DFT results

Within r2SCAN meta-GGA, ScMoGe (Pnma) is found to have a number of electrons in occupied 4p states per Ge atom of 3.1 and a Ge 4p-band center vs. E_F (occupied states) of -2.92 eV.

Within r2SCAN+rVV10, HfRe₂S₃Se₂Te (Cm) is found to have a mean atomic volume of 20.7 Å^3/atom.

Within r2SCAN+rVV10 shifted to the HSE06 gap, TlNpBr₆ (C2/m) is found to have a computed optical absorption onset relative to E_g of 0.46 eV, an optical absorption edge at 10 μm⁻¹ (direct transitions only) of 2.37 eV, a direct-transition absorption coefficient α(589 nm) of 0.52 per μm and a maximum theoretical PV efficiency for a 0.5-micrometer-thick absorber (direct absorption only) of 17.9 %.

Within r2SCAN+rVV10, Ag(111) grown on InGaO₃(0001) (remark: this method failed a lab check: work of separation) is found to have an interfacial work of separation of 0.734 J/m².

Within r2SCAN meta-GGA, Y₂CH₂ (P3̄m1) is found to have a H quadrupolar coupling constant C_Q (absolute value) of 0.0038 MHz and a frequency of the uppermost H NQR line of 0.0028 MHz.

Within r2SCAN meta-GGA, BaTa₄O₁₁ (R32) is found to have a Bader partial charge averaged over Ba sites of 1.65 e, a Bader partial charge averaged over Ta sites of 3.05 e and a Bader partial charge averaged over O sites of -1.26 e.

Within r2SCAN+U, K2MnF5·H2O (P21/m) is found to have a one-dimensional r.m.s. amplitude of vibration of potassium atoms at 0 K of 0.066 Å, a one-dimensional r.m.s. amplitude of vibration of manganese atoms at 0 K of 0.045 Å, a one-dimensional r.m.s. amplitude of vibration of oxygen atoms at 0 K of 0.084 Å, a one-dimensional r.m.s. amplitude of vibration of hydrogen atoms at 0 K of 0.143 Å and a one-dimensional r.m.s. amplitude of vibration of fluorine atoms at 0 K of 0.075 Å.

CuTaTe₃ (P2/m) was studied in r2SCAN meta-GGA, where its mean atomic volume equals 27.0 Å^3/atom.

Within r2SCAN+U, MnGaTeO₆ (C2/c) is found to have a Ga quadrupolar coupling constant C_Q (absolute value) of 28.6 MHz, a frequency of the uppermost Ga NQR line of 14.8 MHz, an electric field gradient V_zz at Te of 7.89 ×10²¹ V/m² and an electric field gradient asymmetry η at the tellurium nucleus of 0.17.

Sr₄Pd₅PtP₆ (Immm) was studied in Ziman's formula (on r2SCAN's electron-phonon coupling, with PBEsol's spin-orbit correction), where its relative increase in electron-phonon resistivity with temperature at 300 K in r²SCAN (spin-orbit correction included, if any) equals 0.361 % per K.

TaNbSiTe₄ (P2₁/c) was studied in r2SCAN+rVV10, where its computed band gap equals 0.08 eV.

Sc₃Zn₇Ga₄ (C2/m) was studied in r2SCAN meta-GGA, where its CIELAB lightness L* equals 81, its CIELAB red-green coordinate a* equals 0.00, its CIE b* equals 1 and its CIELAB chroma C* equals 1.